Simulation summary

[DFT (r2SCAN)] (110)-oriented rutile magnesium fluoride surface, terminated by F over Mg2F2: calculated gap at face = 6.97 eV
[DFT (r2SCAN)] (100)-oriented RuAsTe surface (P21/c), terminated by Te over Ru: calculated gap at face = 0.36 eV
[r2SCAN+U] (010)-oriented KNaFeSi4O10 surface (P-1), terminated by O (out of 3 O) over Si, 2 O (out of 3 O) and KO2: calculated gap at face = 2.65 eV
[DFT (r2SCAN)] KVO3 (potassium metavanadate) (Pbcm), (120)-oriented surface, terminated by O over O and O: calculated gap at face = 2.89 eV
[DFT (r2SCAN)] Na3SbO4 (P2/c), (010) surface, ending in Na over Na and 2 O: calculated gap at face = 2.68 eV
[DFT (r2SCAN)] (10-11)-oriented La4Ti3O12 surface (R-3), terminated by O over Ti: calculated gap at face = 3.19 eV